| crystal | space group | case | functional | remark | mean outward shift of the defect site's first shell of neighbours [Å] | largest shift of a host atom [Å] |
|---|---|---|---|---|---|---|
| ordered TiTa2.5Nb0.5 | I4/mmm | neutral tantalum-on-titanium antisite (Ta_Ti), 32-atom simulation cell | r2SCAN | - | -0.005 | 0.028 |
| YScInAl | P4mm | neutral Y-on-In antisite, 32-atom cell | r2SCAN | - | -0.024 | 0.214 |
| ordered Sc0.4In0.6N | R3m | neutral vacant indium site (Va_In) (site 1 of 3), 30-atom simulation cell | r2SCAN | - | 0.275 | 0.306 |
| In3Ga5Te4Se4 | Pm | neutral selenium-on-tellurium antisite (Se_Te) (site 4 of 4), 32-atom simulation cell | r2SCAN+D3(BJ) | - | -0.066 | 0.067 |
| Zr2TaWC4 (zirconium tantalum tungsten carbide) | P2/m | neutral vacant zirconium site (Va_Zr) (site 1 of 2), 32-atom simulation cell | r2SCAN | - | 0.060 | 0.168 |
| AgCu2Al2 | P4/mbm | neutral Cu vacancy, 40-atom cell | r2SCAN | - | -0.059 | 0.199 |
| In5AlAs3Sb3 | Pm | neutral vacant indium site (Va_In) (site 2 of 5), 24-atom simulation cell | r2SCAN | - | -0.295 | 0.500 |
| K2SrCr2O8 (potassium strontium chromium oxide) | R-3m | neutral vacant oxygen site (Va_O) (2-fold site), 52-atom simulation cell | r2SCAN | doubtful: the cell's symmetry or starting geometry may have kept it from a lower structure | 0.003 | 0.396 |
| LaAu2GaSi | P4/nmm | neutral Ga-on-La antisite, 40-atom cell | r2SCAN | - | -0.008 | 0.074 |
| ScNb2Si2 (scandium niobium silicide) | P4/mbm | neutral niobium-on-scandium antisite (Nb_Sc), 30-atom simulation cell | r2SCAN | - | 0.006 | 0.037 |